Calculated properties

With DFT-LDA, we obtain for AgPdSn2 (space group P4/mmm) (remark: doubtful: it relaxed to a cell whose proportions differ from the given one's by over 8%) a calculated VBM–CBM gap of 0.00 eV.
Calculations on RbSrTaS₄ (space group P2₁/m, no. 11) with HSE06 hybrid DFT yield a calculated VBM–CBM gap of 3.46 eV.
Calculations on Cs₂ScAlF₄Cl₄ (space group I4/mmm, no. 139) with DSH yield a calculated VBM–CBM gap of 8.64 eV.
Calculations on Mg₅NiIn (space group P4/mmm, no. 123) (+1.5% equibiaxial strain in (001)) with r2SCAN meta-GGA yield a calculated VBM–CBM gap of 0.00 eV.
Calculations on C₁₃H₉ClN₂O₂S (space group P-1, no. 2) with HSE06 hybrid DFT yield a calculated VBM–CBM gap of 3.27 eV.
With HSE06 hybrid DFT, we obtain for CoSi (space group Pnma) a calculated VBM–CBM gap of 0.00 eV.
With r2SCAN+rVV10, we obtain for Sr₅AlI₅ (space group C2/m, no. 12) a calculated VBM–CBM gap of 0.41 eV.
Calculations on MnFeSn (space group Pnma) with N12 yield a calculated VBM–CBM gap of 0.00 eV.
With HSE06 hybrid DFT, we obtain for EuRhSi (space group P4/nmm, no. 129) (remark: doubtful: it relaxed to a cell whose proportions differ from the given one's by over 8%) a calculated VBM–CBM gap of 0.00 eV.
Calculations on Mn₃PdPt₂Ni₆ (space group C2/m, no. 12) with HSE06 hybrid DFT (remark: doubtful: the cell isn't fully relaxed) yield a calculated VBM–CBM gap of 0.00 eV.
Calculations on Ti₃TeO₅ (space group P31m, no. 157) with DD-PBE0 yield a calculated VBM–CBM gap of 2.67 eV.
With r2SCAN meta-GGA, we obtain for LaY₂ScO (space group P4/mmm, no. 123) a calculated VBM–CBM gap of 0.00 eV.